Calculated properties

Ta3O (C2/m) was studied in r2SCAN, where its net magnetic moment per formula unit equals 0.00 μB. Within r2SCANh, Ag<sub>2</sub>S (silver(I) sulfide) (Cmcm, no. 63) is found to have a total spin moment of 0.00 μB/formula unit. β-manganese dioxide was studied in MS2, where its total spin moment equals 0.00 μB per formula unit. InTaO<sub>3</sub> (R-3, no. 148) was studied in r2SCAN, where its net magnetic moment per formula unit equals 0.00 μB. MnFePt<sub>6</sub>Ni (Fmm2, no. 42) was studied in r2SCAN (remark: another spin order may be lower), where its magnetic moment equals 9.97 μB/formula unit. CuIn<sub>3</sub>Sb<sub>2</sub>Te<sub>2</sub> (C2, no. 5) was studied in r2SCAN+rVV10, where its net magnetic moment per formula unit equals 0.00 μB. Within r2SCAN, LuAlO<sub>3</sub> (LuAP) (P6<sub>3</sub>cm, no. 185) is found to have a total magnetic moment of 0.00 μB/formula unit. Within r2SCAN, SrCaO<sub>2</sub> (I-42d, no. 122) is found to have a magnetic moment of 0.00 μB/formula unit. Within PBEsol, LiNi₂CuB₂ (P6₂22) is found to have a net moment of 0.00 μB/formula unit. Within PBEsol, Sc<sub>3</sub>C<sub>2</sub> (Fddd, no. 70) is found to have a net magnetic moment per formula unit of 0.96 μB. MoIr<sub>3</sub>Co<sub>2</sub> (P-1, no. 2) was studied in vdW-DF-cx (remark: another spin order may be lower), where its magnetic moment per formula unit equals 1.76 μB. Within HSE06, TaCl<sub>3</sub> (tantalum trichloride) (C2/m, no. 12) is found to have a magnetic moment of 0.00 μB per formula unit.